Calculated properties

Q: What does r²SCAN give for KYbSiS$_4$ (P2$_1$) (300 K)?
A: The phonon frequency below which 50% of the heat is carried for a grain size of 100 nm is 35 cm^-1 and the phonon frequency below which 90% of the heat is carried for a grain size of 100 nm is 75 cm^-1.

Task: estimate the HSE06+SOC result for electrons in Ba5TeSe4 (Immm).
Answer: S (300 K, doping 1e+18 cm⁻³) -491 μV K⁻¹, S (300 K, doping 1e+19 cm⁻³) -296 μV K⁻¹, S (300 K, doping 1e+20 cm⁻³) -120 μV K⁻¹ and S (300 K, doping 1e+21 cm⁻³) -33 μV K⁻¹

Q: What does HSE give for a $\mathrm{Ge_{Ga}}$ center in Ga$_{40}$O$_{60}$ glass (remark: this method failed its lab check; a learned potential made the glass; often metastable)?
A: The site-to-site spread (1σ) of the (+1/0) transition level above the valence band maximum is 0.33 eV.

Q: What does r²SCAN+U+rVV10 give for Mn(SO$_4$)$_2$ (C2/m)?
A: The T$_{ord}$ (mean field) is 9.1 K, the paramagnetic Curie temperature θ$_p$ is -9.4 K, the magnon energy bandwidth is 1.6 meV, the largest spin-wave velocity is 1.1 km/s and the smallest spin wave velocity is 0.11 km/s.

Experiment gives CdSiP2 (I-42d) a smallest direct gap of 2.65 eV (chalcopyrite, 293 K, thermoreflectance).
Task: estimate the DFT-LDA result for CdSiP$_2$ (I$\bar{4}$2d).
Answer: calculated smallest direct gap 1.240 eV

Q: What does r²SCAN give for HfFeAl (Imma)?
A: The bulk modulus B is 135 GPa.

Q: What does r²SCAN+rVV10 give for C10H8ClNO (P-1)?
A: The average Bader volume per C atom is 9.4 Å³, the average Bader volume per H atom is 5.6 Å³, the average Bader volume per O atom is 16.5 Å³, the average Bader volume per N atom is 14.1 Å³ and the average Bader volume per Cl atom is 28.8 Å³.

Q: What does r²SCAN give for Mn$_2$Zn$_5$ (C2/c)?
A: The magnetic moment is 0.00 Bohr magnetons per atom.

Task: estimate the r²SCAN result for K$_2$MgHgF$_6$ (Fm$\bar{3}$m).
Answer: average electron effective mass 0.65 m₀

Task: estimate the r²SCAN result for Sc$_3$MgAl$_{12}$ (P4/mmm).
Answer: mean net atomic charge of Sc from Bader analysis 1.27 e, mean net atomic charge of Mg from Bader analysis 1.58 e and mean net atomic charge of Al from Bader analysis -0.45 e

Task: estimate the r²SCAN result for NiBi2 (C2/m).
Answer: electronic DOS at the Fermi energy 0.46 per eV per atom

Q: What does r²SCAN+rVV10 give for BaCu2Te2Se6 (P-1)?
A: The shear modulus is 11.9 GPa, the modulus of elasticity is 30.4 GPa, the Poisson's ratio (μ) is 0.28, the mass per unit volume is 5.51 g/cc, the modulus of hydrostatic compression is 21.8 GPa and the universal elastic anisotropy (A$_U$) is 3.7.

Task: estimate the r²SCAN+rVV10 shifted to the HSE06 gap result for NpBr$_4$ (P2/c).
Answer: RI at 589 nm (vibration direction 16° from a) 2.01, principal index of refraction at λ = 589 nm with vibration direction 37° from c 2.16 and refractive index along the b axis at 589 nm 2.18

Q: What does HSE12s give for Y$_4$Sb$_3$S (Pmm2)?
A: The density of states within about 0.2 eV of the Fermi energy is 0.277 states/eV per atom.

Task: estimate the r²SCAN result for La$_3$NbN$_4$ (Pmn2$_1$).
Answer: mean net atomic charge of La from Bader analysis 1.57 e, mean net atomic charge of Nb from Bader analysis 2.21 e and mean net atomic charge of N from Bader analysis -1.73 e

Q: What does HSE give for the $\mathrm{Na_{Ca}}$–$\mathrm{F_{i}}$ pair in α-CaF$_2$ (remark: the host may rearrange around F_i(+1))?
A: The association energy for Fermi level at the host's own trapped hole's level (positive = bound) is 0.24 eV.

Q: What does r²SCAN give for KY$_2$AgS$_4$ (Cmcm)?
A: The electron DOS effective mass is 1.7 m₀, the N$_C$ (300 K) is 5.6e+19 cm^-3, the energy of the next conduction band above the lowest one is 0.00 eV, the hole eff. mass is 0.88 m₀, the hole density-of-states effective mass is 1.3 m₀ and the effective valence band density of states (300 K) is 3.7e+19 cm^-3.

Q: What does GGA-PBEsol give for tetragonal BaPdSiGe2 (I4mm) (+3% biaxial strain in the (100) plane)?
A: The frequency of the lowest Γ-point optical mode (negative values denote imaginary frequencies) is 97.03 cm^-1.

Q: What does r²SCAN+rVV10 with HSE06 band edges give for MgAl$_2$C$_2$(0001) deposited on Ge(111)?
A: The E$_v$(MgAl$_2$C$_2$) - E$_v$(Ge) is -1.16 eV and the E$_c$(MgAl$_2$C$_2$) - E$_c$(Ge) is 0.698 eV.

Task: estimate the GGA-PBEsol result for MoW$_3$O$_{12}$ (P1) (remark: doubtful).
Answer: average electron effective mass 0.55 m₀

Q: What does r²SCAN+U give for NiMnF$_6$ (R$\bar{3}$)?
A: The formation energy from the elements is -2.46 eV per atom.

Task: estimate the r²SCAN+U result for Y$_2$MnO$_4$(AsO$_4$) (I$\bar{4}$m2) (600 K).
Answer: median phonon mean free path for heat conduction 15 nm, median v$_g$ of heat-carrying phonons 3.5 km/s and τ$_{median}$ of heat-conducting phonons 4.0 ps

Task: estimate the r²SCAN+U result for CsPbNpCl$_6$ (Imma).
Answer: Np–Cl nearest-neighbor distance 2.74 angstrom, Pb–Cl nearest-neighbor distance 2.84 angstrom and Cs–Cl nearest-neighbor distance 3.42 angstrom

Task: estimate the r²SCAN+U result for NiAlBO4 (Pnma).
Answer: bulk modulus B 202 GPa